First-principles data

Y2SnTe4 (space group C2/m, monoclinic) | r2SCAN+rVV10 | elastic stiffness constant C44: 18.9 GPa | elastic stiffness constant C55: 18.5 GPa | elastic stiffness constant C66: 19.5 GPa | elastic stiffness constant C15: -3.4 GPa | elastic stiffness constant C25: -0.9 GPa | elastic stiffness constant C35: 1.5 GPa
SrAg3F6 (space group Cmmm, orthorhombic) | r²SCAN | TN: 8.5 K | magnetic transition temperature from mean-field theory (MFT): 11 K | Weiss temperature: 0.27 K | magnon band width: 10 meV | maximum magnon velocity: 3.8 km s⁻¹ | slowest magnon speed: 0.93 km s⁻¹
TiRh2Al3 (space group Pm) | r²SCAN | electrical resistivity at 300 K: 47.3 μΩ-cm
NaCl-type NaI (100) covered by tetragonal Ba4As2O (001) | r2SCAN+rVV10 | W_sep: 0.336 J/m2 | shortest nearest-neighbour distance across the interface: 2.94 angstrom | interface dipole (ID): -1.69 eV
full-Heusler Ru2VGa, electrons in the conduction band | HSE06 + SOC | Seebeck coefficient α for a doping density of 1e+18/cm³ at 600 K: -9 uV/K | Seebeck coefficient α for a doping density of 1e+19/cm³ at 600 K: -26 uV/K | Seebeck coefficient α for a doping density of 1e+20/cm³ at 600 K: -116 uV/K | Seebeck coefficient α for a doping density of 1e+21/cm³ at 600 K: -58 uV/K
C3H11NO7P2Zn (space group P-1) | r2SCAN+rVV10 and r2SCAN | electron Fröhlich parameter αe: 2.81 | e⁻ polaron binding energy: 173 meV | electron-polaron mass m_pol: 1.2 mₑ | dimensionless Fröhlich hole–phonon coupling constant: 10.2 | average energy of the polar longitudinal-optic modes: 59 meV
rutile FeF2 (space group P42/mnm) | vdW-DF3-opt2 | lattice constant a: 4.657 angstrom | c-axis lattice parameter: 3.337 angstrom [expt.: a = 4.697, c = 3.309 Å (rutile)]
CsAg2TaS4 (space group Ama2) | r2SCAN+rVV10 shifted to the HSE06 gap | refractive index along the a axis at 589 nm: 2.30 | refractive index for 589 nm light polarised parallel to the b-axis: 2.36 | refractive index for 589 nm light polarised parallel to the c-axis: 2.40
Pd3Au7 (space group C2/m) | r²SCAN | optical reflectivity R at 450 nm: 53 % | optical reflectivity R at 550 nm: 55 % | optical reflectivity R at 633 nm: 60 % | optical reflectivity R at 650 nm: 61 %
ZnO2(2 1 0) surface (space group Pa-3, cubic), half a layer of O termination above half a layer of Zn, half a layer of O, half a layer of O, half a layer of Zn, half a layer of O and O, from the bulk band edges | HSE | surface electron affinity: 1.99 eV
HfO2 (space group Pca21, orthorhombic), (Al_Hf + F_O) complex | r²SCAN | metastable (−/0) thermodynamic transition level above the valence band edge: 4.86 eV | metastable (2−/−) thermodynamic transition level above the valence band edge: 4.61 eV
Tl2ZrBr6 (space group R-3, rhombohedral) | r2SCAN+rVV10 | splitting of the top two valence bands: 0.10 eV
CaNi2AlIn (space group I-4m2, tetragonal) | HSEsol | calculated band gap: 0.00 eV
AcSF (space group P4/nmm, tetragonal), S_i | r2SCAN with HSE06 band edges (remark: further charges may be stable) | (0/2+) thermodynamic transition level above the valence band edge: 0.92 eV | (0/2+) thermodynamic transition level below the conduction band edge: 2.00 eV
Ge–Sb–Se glass (5 at.% Ge, 48 at.% Sb and 47 at.% Se) | r2SCAN+rVV10 (remark: a learned potential made the glass) | density d: 5.39 g cm⁻³
C14H10N4 (space group P21/c, monoclinic) | r2SCAN + SOC | VB spin splitting: 0.00 meV | VB spin-splitting coefficient α: 0.00 eV Å | spin splitting of the conduction band: 0.00 meV | spin-splitting coefficient αCB: 0.00 eV Å
Zn4Ga2Al3 (space group P3m1, trigonal) | r²SCAN | bare Drude plasma energy: 9.69 eV | lowest bare plasma energy over all polarisations: 9.56 eV | lowest plasmon frequency: 13.92 eV | plasmonic quality factor −ε1/ε2 at 633 nm: 3.7 | solar absorptance of an opaque sample: 7 % | light transmittance τv of a 10 nm layer: 10 %
Ba3ZnNp2O9 (space group P-3m1, trigonal) | HSE | calculated band gap: 2.63 eV
Sb (0001)/SrO-terminated SrTiO3 (001) interface | r2SCAN+rVV10 with HSE06 band edges | electron Schottky barrier: 2.35 eV
cubic ZrO2 (space group Fm-3m) | SOGGA11-X | calculated band gap: 7.18 eV [expt.: band gap 5.8 eV (cubic fluorite, indirect)]
Sc6P3SeS2 (space group C2/m) | r²SCAN | occupation n_3p per S atom: 4.8 | EF-referenced center of mass of the occupied S 3p partial DOS: -5.11 eV
MgRh2Se4 (space group Fd-3m, cubic) | r²SCAN | pressure coefficient of the band gap dE_g/dP: 10.2 meV/GPa | calculated volumetric deformation potential of the energy gap: -0.91 eV | calculated hydrostatic deformation potential of the lowest direct gap (dE/d ln V): -0.62 eV | bulk modulus: 88.6 GPa
Ru5Pt7 (space group Cm, monoclinic) | r²SCAN | Ru 4d PDOS at EF (states/eV/Ru atom): 1.10 | Pt 5d PDOS at EF (states/eV/Pt atom): 0.64
wurtzite ZnS (space group P63mc), Ta substituting for Zn, 1 in 18 | GGA-PBEsol (remark: doubtful: the moment doesn't fit the electron count, so bands are partly filled on this k-mesh) | total magnetic moment per cell: 2.75 μ_B | maximum local spin moment: 1.200 μ_B
Hf2Ni12P7 (space group P-6, hexagonal) | r²SCAN | mean Bader charge on hafnium atoms: 1.79 e | mean Bader charge on nickel atoms: 0.10 e | mean Bader charge on phosphorus atoms: -0.68 e
Ti6CN3 (space group P21/m), (20-3) surface | r²SCAN | surface energy per unit area: 2.20 J/m2
crystalline W3MoC4/a-Al2O3 interface | r2SCAN with HSE06 band edges (remark: a learned potential made the glass; doubtful) | hole Schottky barrier: 3.961 eV
NaAuIn2 (space group Cmcm, orthorhombic) | r2SCAN with the coupling to phonons | electronic specific heat coefficient γ calculated with r2SCAN: 4.07 mJ/(mol K²)
Ag2ZrSe3 (space group P1, triclinic) | r²SCAN | mean atomic volume: 23.1 Å³/atom
Y2FeRh3 (space group P63/mmc, hexagonal) | r²SCAN | magnetic moment: 0.00 μ_B/atom
NiSnO3 (space group R3c, rhombohedral) | HSE | frequency of the highest-intensity Raman-active mode at the HSE06 level: 448 1/cm | absolute Raman efficiency of the dominant line above 50 cm⁻¹ at the HSE06 level: 72.1 10⁻⁹ per cm and steradian | total Raman scattering efficiency above 50 cm⁻¹ (HSE06, LO modes excluded): 201.3 10⁻⁹ per cm and steradian | area of the most intense Raman band as a percentage of the total spectral area (HSE06): 36 % | highest zone-centre vibrational wavenumber from HSE06, excluding the LO shift: 708 1/cm
4H-SiC, (B_C + C_i) complex | HSE | metastable (−/0) thermodynamic transition level above the valence band edge: 2.26 eV | metastable (−/0) thermodynamic transition level below the conduction band edge: 0.88 eV